Simulation summary

PET-MAD-S 1.6 (machine-learned potential) run on Hf2AgCu (space group P4mm) finished: unit-cell volume = 72.19 Å³, number of formula units Z = 1
r²SCAN+rVV10 run on cubic NiHg₄ (space group Im3̄m) finished: volume of the conventional unit cell = 222.6 Å³, number of formula units Z = 2
vdW-DF-cx run on hexagonal WRh₃ (space group P6₃/mmc) finished: volume of the unit cell = 112.3 Å³, number of atoms in the cell = 8
r2SCAN run on trigonal CuZn₂ScO₄ (space group P3̄m1) finished: volume of the conventional unit cell = 98.00 Å³, number of formula units Z = 1, volume per atom = 12.25 Å³
r²SCAN+rVV10 run on GaAl6Sb7 (space group R3) finished: volume of the conventional unit cell (hexagonal axes, 42 atoms) = 1221 Å³
OFR2 run on cubic MnSi₄ (space group Im3̄m) finished: unit cell volume = 146.2 Å³, number of atoms in the cell = 10, volume per atom = 14.62 Å³
PBEsol run on CoAg2Cu (space group P4/mmm) finished: conventional cell volume = 55.46 Å³, number of atoms in the cell = 4
PET-OMat-S (machine-learned potential) run on orthorhombic Ti₂Al₅Ag (space group Amm2) finished: cell volume V (Z = 2) = 257.0 Å³
r2SCAN run on cubic YPb₃ (space group Pm3̄m) finished: unit cell volume (Z = 1) = 114.8 Å³, volume per atom = 28.70 Å³
WC run on cubic SrRuO₃ (space group Pm3̄m) (remark: doubtful) finished: conventional cell volume = 60.59 Å³, number of atoms in the cell = 5
r2SCAN run on hexagonal SrCo₂Al₉ (space group P6/mmm) finished: unit cell volume (12 atoms) = 208.1 Å³
PBE run on LiLa3In4 (space group I4mm) finished: cell volume = 475.2 Å³, number of formula units Z = 2, volume per atom = 29.70 Å³
PBEsol run on orthorhombic ScNbB₂ (space group Pmc2₁) finished: unit cell volume (Z = 2) = 95.78 Å³, volume per atom = 11.97 Å³
rev-vdW-DF2 run on trigonal ordered Sn₀.₃₇₅Si₀.₆₂₅C (space group P3m1) finished: volume of the unit cell (16 atoms) = 212.2 Å³
r2SCAN run on tetragonal TlInSiTe₄ (space group I4̄) finished: cell volume = 510.6 Å³, number of formula units Z = 2
PET-OMAD-S (machine-learned potential) run on orthorhombic V₂WMoSi₈ (space group Cmm2) finished: cell volume = 310.6 Å³, number of formula units Z = 2
r2SCAN run on rhombohedral BaSrNb₆O₁₂ (space group R3m) finished: cell volume V (hexagonal axes, 60 atoms) = 729.4 Å³
r²SCAN+rVV10 run on cubic Li₃N (space group Fm3̄m) finished: cell volume V (16 atoms) = 121.6 Å³
PBE run on P-phase NaNbO₃ finished: unit-cell volume (Z = 8) = 490.4 Å³
PBEsol run on trigonal InScN₂ (space group P3m1) finished: cell volume V = 59.12 Å³, number of formula units Z = 1
PET-OMAD-S (machine-learned potential) run on tetragonal ScGeSbTe₄ (space group I4̄m2) finished: conventional cell volume (14 atoms) = 411.0 Å³
r2SCAN run on monoclinic Cd₂B₂O₅ (space group C2) finished: unit-cell volume = 209.5 Å³, number of atoms in the cell = 18
r²SCAN+rVV10 run on monoclinic Ba₅Hf₅Ge₂S₁₉ (space group P2₁) finished: volume of the unit cell (Z = 2) = 1482 Å³, volume per atom = 23.90 Å³
r2SCAN run on tetragonal KTaF₆ (space group P4₂/mcm) finished: volume of the unit cell = 268.1 Å³, number of atoms in the cell = 16